Compound	Symmetry	Method	Result
berlinite (AlPO4)	P3121	DFT-r2SCAN	cell volume 233.1 Å³; number of formula units Z 3
hexagonal Ce2O3	-	DFT-r2SCAN	cell volume (Z = 1) 78.75 Å³; volume per atom 15.75 Å³
Mg2Ge2AsP3	No. 5	MACE-MPA-0 (machine-learned potential)	cell volume 368.5 Å³; number of formula units Z 2
Co2GeO6	P42/mnm	DFT-r2SCAN	cell volume 158.8 Å³; number of atoms in the cell 18